Formula  Symmetry  Method  Result
LaYSbTe  R3m, rhombohedral  r2SCAN+rVV10  shortest Y–Sb distance 3.06 Å; shortest Y–Te distance 3.14 Å; shortest La–Sb distance 3.19 Å
Ca2RhPtN  P4/mmm  r²SCAN  shortest Rh–N distance 1.86 Å; shortest Ca–N distance 2.48 Å; shortest Ca–Pt distance 3.10 Å